First-principles data

Task: estimate the PBEsol result for titanium dioxide-II.
Answer: softest optical mode frequency at q = 0 (negative if unstable) 145.1 cm-1, directionally averaged lattice thermal conductivity κL at 300 K 7.059 W/m·K and directionally averaged lattice thermal conductivity at 300 K without isotope scattering 7.085 W/m·K
When TiO2 (phase not stated) is measured, the thermal conductivity is 8.4 W/(m K) (ceramic, 300 K, 2% porosity).

Task: estimate the r2SCAN result for the Na_i defect in amorphous Ge33.33O66.67 (mean over sites, Fermi level at the valence band's top, against bcc Na) (remark: the same calculation in HSE06 failed its lab check; a learned potential made the glass; only 1 of 6 sites gave a value).
Answer: E_f (q = 0) -1.26 eV

Task: estimate the HSE06 result for the thallium manganese selenide TlMn2Se4 (No. 10).
Answer: calculated band gap in one spin channel 1.44 eV

Task: estimate the HSE06 + SOC result for holes in Rb3Nb(O2)4 (I-42m) (remark: The holes are so heavy that they may hop rather than move in bands, which the calculation assumes).
Answer: absolute Seebeck coefficient S(T = 300 K) at doping level N = 1e+18 cm⁻³ 747 μV/K, absolute Seebeck coefficient S(T = 300 K) at doping level N = 1e+19 cm⁻³ 549 μV/K, absolute Seebeck coefficient S(T = 300 K) at doping level N = 1e+20 cm⁻³ 350 μV/K and absolute Seebeck coefficient S(T = 300 K) at doping level N = 1e+21 cm⁻³ 153 μV/K

Task: estimate the r2SCAN result for the gallium molybdenum oxide Ga2MoO6 (No. 193).
Answer: magnetic moment per atom 0.0 μ_B/atom

Task: estimate the Stillinger-Weber (force field) result for Hg4ZnSe2Te3 (No. 44).
Answer: softest optical mode frequency at q = 0 (negative if unstable) 32.80 cm-1

Q: What does r2SCAN+rVV10 give for Y4Te3Se (No. 65)?
A: The orbital-resolved DOS at EF for Y 4d (eV⁻¹ per Y atom) is 0.71, the orbital-resolved DOS at EF for Te 5s (eV⁻¹ per Te atom) is 0.006, the orbital-resolved DOS at EF for Te 5p (eV⁻¹ per Te atom) is 0.064 and the orbital-resolved DOS at EF for Se 4p (eV⁻¹ per Se atom) is 0.033.

Q: What does r2SCAN give for the Sc-Ag compound Sc5Ag3 (No. 123)?
A: The avg. Bader charge (Ag) is -1.73 e.